DFT-HSE06 gives Ti8FeCo3In4 (space group No. 1) a conventional cell volume of 265.7 Å³, a number of atoms in the cell of 16 and a volume per atom of 16.61 Å³. r2SCAN+rVV10 predicts that La3ScSb3 (space group I4/mmm) has a conventional cell volume (28 atoms) of 909.4 Å³.